Within r²SCAN, tetragonal TlMoO<sub>3</sub> (P4mm) is found to have a unit cell volume of 82.60 Å³ and a number of atoms in the cell of 5.
Within r2SCAN+rVV10, tetragonal TaZnGe<sub>2</sub> (P4/mmm) is found to have a volume of the conventional unit cell of 65.25 Å³ and a number of atoms in the cell of 4.
Within r²SCAN, hexagonal NbRuGa (P6<sub>3</sub>/mmc) is found to have a volume of the unit cell (Z = 2) of 90.60 Å³.
Within HSE, tetragonal V<sub>8</sub>Pt (I4/mmm) is found to have a unit-cell volume (Z = 2) of 237.0 Å³ and a volume per atom of 13.16 Å³.
Within PET-MAD-S 1.6 (machine-learned potential), tetragonal KInTe<sub>2</sub> (I4/mcm) is found to have a unit cell volume (16 atoms) of 560.5 Å³.
Within r²SCAN, Na2NiTiO4 (Pmma) is found to have a unit-cell volume of 166.6 Å³, a number of formula units Z of 2 and a volume per atom of 10.41 Å³.
orthorhombic MnFe<sub>6</sub>Pd (Pmm2) was studied in r²SCAN, where its cell volume V equals 100.9 Å³ and its number of atoms in the cell equals 8.
Within PBE+D3(BJ), AlB5Sb6 (Amm2) is found to have a unit cell volume (Z = 2) of 551.1 Å³.
AgInI2 (I4/mcm) was studied in WC, where its unit cell volume (16 atoms) equals 500.2 Å³ and its volume per atom equals 31.26 Å³.
trigonal Pb<sub>2</sub>H<sub>2</sub>O<sub>2</sub>ClBr (P3m1) was studied in GGA-PBEsol, where its volume of the conventional unit cell (8 atoms) equals 151.9 Å³ and its volume per atom equals 18.98 Å³.
tetragonal Pb<sub>3</sub>Zn<sub>2</sub>S<sub>5</sub> (I-4m2) was studied in LAK, where its cell volume (Z = 2) equals 583.6 Å³ and its volume per atom equals 29.18 Å³.
Within r²SCAN, monoclinic V<sub>5</sub>Se<sub>4</sub> (C2/m) is found to have a volume of the unit cell (18 atoms) of 330.8 Å³ and a volume per atom of 18.38 Å³.
Within HSE, K2NiF4-type cesium tetrachlorocadmate is found to have a conventional cell volume of 484.2 Å³ and a number of atoms in the cell of 14.
Pt2BeSi3 (P-4m2) was studied in r²SCAN, where its cell volume V (6 atoms) equals 90.18 Å³.
monoclinic titanium sesquioxide (Ti<sub>2</sub>O<sub>3</sub>) (C2/m) was studied in GGA-PBEsol, where its unit cell volume equals 102.7 Å³, its number of atoms in the cell equals 10 and its volume per atom equals 10.27 Å³.
A15 Mo<sub>3</sub>Pt was studied in HSE, where its volume of the unit cell equals 121.9 Å³ and its number of formula units Z equals 2.
Within GGA-PBEsol, trigonal HfNb<sub>3</sub>Ru<sub>2</sub>N<sub>6</sub> (P3m1) is found to have a unit-cell volume of 127.2 Å³, a number of atoms in the cell of 12 and a volume per atom of 10.60 Å³.
orthorhombic MoRuN<sub>2</sub> (Cmc2<sub>1</sub>) was studied in GGA-PBE, where its volume of the conventional unit cell equals 322.2 Å³, its number of atoms in the cell equals 32 and its volume per atom equals 10.07 Å³.
Within r²SCAN, ZrTiN2 (R-3m) is found to have a volume of the conventional unit cell (hexagonal axes) of 129.5 Å³ and a number of atoms in the cell of 12.
Within HSE, Sn2Ta2O7 (Fd-3m) is found to have a unit cell volume of 1197 Å³, a number of formula units Z of 8 and a volume per atom of 13.60 Å³.
Within CHGNet 0.3.0 (machine-learned potential), LaBiAl2O6 (I-42m) is found to have a unit-cell volume of 222.2 Å³ and a number of atoms in the cell of 20.
Within GGA-PBEsol, trigonal YNi<sub>2</sub>O<sub>6</sub> (P-31m) is found to have a volume of the unit cell (Z = 1) of 96.76 Å³ and a volume per atom of 10.75 Å³.
Within rMS-RPBEl, Al2BP3 (Imm2) is found to have a volume of the unit cell of 210.9 Å³ and a number of atoms in the cell of 12.
Within r²SCAN, BaAl2O4 (P6322) is found to have a cell volume V (Z = 2) of 208.5 Å³ and a volume per atom of 14.89 Å³.